{"formula": "NaAl(CO3)(OH)2", "sg": "Imma", "xc": "r2SCAN", "bulk modulus [GPa]": 61}
{"formula": "tetragonal CuBeO2", "sg": "No. 131", "xc": "r²SCANh", "calculated band gap [eV]": 2.56}
{"formula": "orthorhombic BPH4", "sg": "No. 19", "xc": "the Bethe-Salpeter equation (on r²SCAN's bands)", "binding energy of the lowest singlet exciton by the Bethe-Salpeter equation [eV]": 1.368, "height of the lowest singlet exciton above the lowest triplet [meV]": 361.1, "best-polarised oscillator strength of the first bright exciton [per nm³]": 1.6, "total oscillator strength of the first bright exciton [per nm³]": 0.55, "separation of the lowest singlet from the first that isn't dark [meV]": 3, "height of the first bright exciton above the lowest singlet [meV]": 166}
{"formula": "tetragonal Ca2IrInC", "sg": "No. 123", "xc": "r2SCAN", "mean Bader basin volume (Ca) [Å³]": 13.4, "mean Bader basin volume (Ir) [Å³]": 28.5, "mean Bader basin volume (In) [Å³]": 33.6, "mean Bader basin volume (C) [Å³]": 13.3}
{"formula": "triclinic Nd2As4O9", "sg": "No. 2", "xc": "r2SCAN", "mean Bader basin volume (Nd) [Å³]": 16.2, "mean Bader basin volume (As) [Å³]": 19.0, "mean Bader basin volume (O) [Å³]": 14.5}
{"formula": "tetragonal Ta3VW4", "sg": "No. 123", "xc": "HSE06", "density of states within about 0.2 eV of the Fermi level [states/eV per atom]": 0.671}
{"formula": "monoclinic Na2PmYTe4", "sg": "No. 10", "xc": "r²SCAN+rVV10", "remark": "4f levels left out", "energy above hull [meV/atom]": 2, "density [g/cm³]": 5.16, "formation energy with spin-orbit coupling [eV/atom]": -1.564}
{"formula": "orthorhombic Ag3Cu", "sg": "No. 25", "xc": "r²SCAN+D4", "formation energy [eV per atom]": 0.10}
{"formula": "monoclinic CuSiF6·4H2O", "sg": "No. 14", "xc": "r²SCAN+rVV10 shifted to the HSE06 gap", "refractive index at 589 nm (at 41° from a)": 1.39, "refractive index at 589 nm (along b)": 1.44, "refractive index at 589 nm (at 25° from c)": 1.45}
{"formula": "nickel disilicide/silicon(111) interface, with interfacial In", "xc": "r²SCAN with HSE06 band edges", "remark": "this method failed its lab check", "electron barrier [eV]": 0.64, "hole barrier [eV]": 0.48}
{"formula": "defect chalcopyrite ZnIn2Te4(100) surface", "case": "Te termination above Te and ZnIn2, from the bulk band edges", "xc": "HSE06", "surface electron affinity [eV]": 4.32}
{"formula": "cubic InW4Se8", "sg": "No. 216", "xc": "r2SCAN", "gap slope with pressure [meV/GPa]": -8.6, "calculated gap slope with log volume [eV]": 0.74, "calculated least direct gap slope with log volume [eV]": 0.94, "log moment slope with log volume": 0.42, "hydrostatic bulk modulus [GPa]": 85.9}
{"formula": "film of strontium telluride (100) on aluminum arsenide (110)", "xc": "r²SCAN+rVV10", "work of separation [J/m²]": 0.34, "shortest distance across [Å]": 2.80, "interface dipole [eV]": -1.02}
{"formula": "cubic MgScPtAu", "sg": "No. 216", "case": "at the lattice parameters of MgScPtCu", "xc": "HSE06", "density of states within about 0.2 eV of the Fermi level [states/eV per atom]": 0.384, "mean Fermi velocity [10⁵ m/s]": 10.17}
{"formula": "trigonal Ti6In2N", "sg": "No. 164", "xc": "r2SCAN", "volume [Å³ per atom]": 16.2}
{"formula": "tetragonal MgHg4Se4Te", "sg": "No. 119", "case": "ε_biax = +3.6% in the (001) plane", "xc": "WC", "lowest optical phonon at the zone centre (negative if imaginary) [cm⁻¹]": 15.76}
{"formula": "indium/Ga2AsSb(001) interface", "xc": "r2SCAN", "interface energy [J/m²]": 0.31}
{"formula": "monoclinic K4Nb2O7", "sg": "No. 12", "xc": "r2SCAN", "electron density of states mass [m_e]": 0.64, "effective density of conduction states at 300 K [per cm³]": 1.3e+19, "distance to the next conduction band [eV]": 0.43, "hole mass [m_e]": 5.4, "hole density of states mass [m_e]": 4.3, "effective density of valence states at 300 K [per cm³]": 2.2e+20}
{"formula": "hexagonal CsTmS2", "sg": "No. 194", "xc": "r²SCAN+rVV10", "electron effective mass [electron masses]": 0.47}
{"formula": "orthorhombic Ca3AgAu2", "sg": "No. 65", "xc": "r2SCAN", "colour CIELAB (L*)": 79, "colour CIELAB (a*)": -2, "colour CIELAB (b*)": 9, "colour CIELAB (C*)": 9}
{"formula": "orthorhombic FeGeOS(010) surface", "sg": "No. 19", "case": "3.6 Å slab", "xc": "HISS", "largest spin moment on one atom [μB]": 1.775}
{"formula": "Tb6FeSb2", "sg": "P-62m", "xc": "r²SCAN+rVV10", "electrons per atom (filled shells, Tb 5d)": 2.2, "band centre from the Fermi level (filled shells, Tb 5d) [eV]": -1.69, "electrons per atom (filled shells, Fe 3d)": 6.6, "band centre from the Fermi level (filled shells, Fe 3d) [eV]": -2.61, "electrons per atom (filled shells, Sb 5s)": 1.5, "band centre from the Fermi level (filled shells, Sb 5s) [eV]": -9.79}
{"formula": "hexagonal La3ZnGaSe7", "sg": "No. 173", "case": "Ni-on-Zn substitution (Ni_Zn)", "xc": "r²SCAN+rVV10 with HSE06 band edges", "unpaired electrons (charge 0)": 2, "unpaired electrons (charge -1)": 1, "unpaired electrons (charge -2)": 0.00}
{"formula": "tetragonal BaAgSi6", "sg": "No. 123", "xc": "PET-OMat-S (machine-learned potential)", "shear modulus (Hill average) [GPa]": 21.62, "Young's modulus (Hill average) [GPa]": 58.57, "elastic constant C11 [GPa]": 104.5, "elastic constant C12 [GPa]": 53.78, "elastic constant C13 [GPa]": 41.60, "elastic constant C33 [GPa]": 120.5}
{"formula": "film of discandium carbide (0001) on strontium(0001)", "xc": "r²SCAN+rVV10", "shortest distance across [Å]": 3.48, "contact potential [eV]": 1.58}
{"formula": "monoclinic Hf4SiC2", "sg": "No. 11", "xc": "HSE06", "density of states within about 0.4 eV of the Fermi level [states/eV per atom]": 0.302}
{"formula": "monoclinic C2H5NaO6P2Zn", "sg": "No. 14", "case": "Cl-on-O substitution (Cl_O), 4e Wyckoff site, (x, y, z) = (0.38, 0.54, 0.08)", "xc": "r²SCAN+rVV10 with HSE06 band edges", "zero phonon line (hole capture at charge -1) [eV]": 3.63, "relaxation energy (hole capture at charge -1) [eV]": 1.44, "mean phonon energy (hole capture at charge -1) [meV]": 72, "classical barrier to nonradiative capture (hole capture at charge -1) [eV]": 0.83, "emission peak if radiative (hole capture at charge -1) [eV]": 2.19, "emission width at 300 K (hole capture at charge -1) [eV]": 0.81}
{"formula": "trigonal Mg2SiO4", "sg": "No. 164", "case": "self-trapped hole (STH)", "xc": "r2SCAN", "trapping energy [eV]": 0.86, "level above valence band [eV]": 2.42, "distortion energy [eV]": 1.56}
{"formula": "rhombohedral Bi3SbTe6", "sg": "No. 166", "case": "F-on-Te substitution (F_Te), on the 3a site, fractional coordinates 0, 0, 0", "xc": "HSE06", "remark": "further charges may be stable", "transition level above valence band (+1/-1) [eV]": 0.64}
{"formula": "tetragonal Rb2Li2TiSe4", "sg": "No. 132", "xc": "r²SCAN+rVV10", "calculated least direct gap [eV]": 2.07}
{"formula": "monoclinic Mg2CuAgBi2", "sg": "No. 6", "xc": "r2SCAN", "resistivity times mean free path along worst axis [×10⁻¹⁶ Ω m²]": 48.8}
{"formula": "tetragonal Au2CuSi", "sg": "No. 123", "xc": "vdW-DF3-opt1", "density of states within about 0.2 eV of the Fermi level [states/eV per atom]": 0.287, "mean Fermi velocity [10⁵ m/s]": 9.527}